tetragonal Pt5Rh3 [No. 123] / DFT (r2SCAN) / formation energy relative to the convex hull: 4 meV per atom / cohesive energy per atom: 5.62 eV atom⁻¹ / total DOS at the Fermi energy: 1.24 per eV per atom / bare Sommerfeld coefficient: 23.44 mJ/(mol K²) / D_calc: 18.01 g/cm³ / formation energy with SOC: -0.024 eV atom⁻¹
Lu3Ir [Pnma] / DFT (r2SCAN) / formation energy relative to the convex hull: 0.0 meV per atom / cohesive energy per atom: 5.69 eV atom⁻¹ / total DOS at the Fermi energy: 0.66 per eV per atom / bare Sommerfeld coefficient: 6.28 mJ/(mol K²) / D_calc: 12.15 g/cm³ / formation energy with SOC: -0.663 eV atom⁻¹
hexagonal Zn9Ni2Ca [No. 191] / DFT (r2SCAN) / formation energy relative to the convex hull: 129 meV per atom / cohesive energy per atom: 2.19 eV atom⁻¹ / total DOS at the Fermi energy: 0.40 per eV per atom / bare Sommerfeld coefficient: 11.3 mJ/(mol K²) / D_calc: 6.86 g/cm³
BaCaZn2In2 [P-3m1] / DFT (r2SCAN) / formation energy relative to the convex hull: 15 meV per atom / cohesive energy per atom: 2.45 eV atom⁻¹ / total DOS at the Fermi energy: 0.36 per eV per atom / bare Sommerfeld coefficient: 5.10 mJ/(mol K²) / D_calc: 5.45 g/cm³
tetragonal Hf3P [No. 86] / DFT (r2SCAN) / formation energy relative to the convex hull: 0.0 meV per atom / cohesive energy per atom: 6.48 eV atom⁻¹ / total DOS at the Fermi energy: 0.54 per eV per atom / bare Sommerfeld coefficient: 5.08 mJ/(mol K²) / D_calc: 12.47 g/cm³ / formation energy with SOC: -0.862 eV atom⁻¹
orthorhombic Ga3Pd2Ba [No. 63] / DFT (r2SCAN) / formation energy relative to the convex hull: 0.0 meV per atom / cohesive energy per atom: 3.81 eV atom⁻¹ / total DOS at the Fermi energy: 0.43 per eV per atom / bare Sommerfeld coefficient: 6.12 mJ/(mol K²) / D_calc: 7.71 g/cm³
orthorhombic Bi2La5Sb2 [No. 64] / r2SCAN+rVV10 / formation energy relative to the convex hull: 41 meV per atom / cohesive energy per atom: 4.78 eV atom⁻¹ / total DOS at the Fermi energy: 0.88 per eV per atom / bare Sommerfeld coefficient: 18.72 mJ/(mol K²) / D_calc: 7.40 g/cm³ / formation energy with SOC: -1.235 eV atom⁻¹
HfFeSi2 [Pnma] / DFT (r2SCAN) / formation energy relative to the convex hull: 45 meV per atom / cohesive energy per atom: 5.63 eV atom⁻¹ / total DOS at the Fermi energy: 0.19 per eV per atom / bare Sommerfeld coefficient: 1.80 mJ/(mol K²) / D_calc: 8.68 g/cm³ / formation energy with SOC: -0.536 eV atom⁻¹
quadruple perovskite Mn4Cu3EuO12 / r2SCAN+U / formation energy relative to the convex hull: 0.0 meV per atom / total DOS at the Fermi energy: 0.35 per eV per atom / bare Sommerfeld coefficient: 16.4 mJ/(mol K²) / D_calc: 6.52 g/cm³
rhombohedral AcHI [No. 166] / r2SCAN+rVV10 / formation energy relative to the convex hull: 0.0 meV per atom / cohesive energy per atom: 3.75 eV atom⁻¹ / total DOS at the Fermi energy: 0.13 per eV per atom / bare Sommerfeld coefficient: 0.93 mJ/(mol K²) / D_calc: 6.56 g/cm³ / formation energy with SOC: -1.197 eV atom⁻¹
hexagonal FeHfC [No. 189] / DFT (r2SCAN) / formation energy relative to the convex hull: 445 meV per atom / cohesive energy per atom: 6.49 eV atom⁻¹ / total DOS at the Fermi energy: 0.30 per eV per atom / bare Sommerfeld coefficient: 2.13 mJ/(mol K²) / D_calc: 12.21 g/cm³ / formation energy with SOC: -0.281 eV atom⁻¹
orthorhombic GaAuPt [No. 44] / DFT (r2SCAN) / formation energy relative to the convex hull: 109 meV per atom / cohesive energy per atom: 4.34 eV atom⁻¹ / total DOS at the Fermi energy: 0.34 per eV per atom / bare Sommerfeld coefficient: 2.40 mJ/(mol K²) / D_calc: 14.8 g/cm³ / formation energy with SOC: -0.340 eV atom⁻¹
monoclinic Ga2Au3Mg2 [No. 12] / DFT (r2SCAN) / formation energy relative to the convex hull: 90 meV per atom / cohesive energy per atom: 3.12 eV atom⁻¹ / total DOS at the Fermi energy: 0.24 per eV per atom / bare Sommerfeld coefficient: 3.99 mJ/(mol K²) / D_calc: 9.90 g/cm³ / formation energy with SOC: -0.368 eV atom⁻¹
orthorhombic Zr3GeAs2 [No. 71] / DFT (r2SCAN) / formation energy relative to the convex hull: 30 meV per atom / cohesive energy per atom: 5.60 eV atom⁻¹ / total DOS at the Fermi energy: 0.46 per eV per atom / bare Sommerfeld coefficient: 6.48 mJ/(mol K²) / D_calc: 6.74 g/cm³
monoclinic NbSc2MgN4 [No. 10] / DFT (r2SCAN) / formation energy relative to the convex hull: 32 meV per atom / cohesive energy per atom: 6.14 eV atom⁻¹ / total DOS at the Fermi energy: 0.16 per eV per atom / bare Sommerfeld coefficient: 2.96 mJ/(mol K²) / D_calc: 5.05 g/cm³
triclinic SnAg2RbCl8 [No. 2] / r2SCAN+rVV10 / formation energy relative to the convex hull: 77 meV per atom / cohesive energy per atom: 2.89 eV atom⁻¹ / total DOS at the Fermi energy: 0.14 per eV per atom / bare Sommerfeld coefficient: 4.0 mJ/(mol K²) / D_calc: 3.74 g/cm³ / formation energy with SOC: -1.123 eV atom⁻¹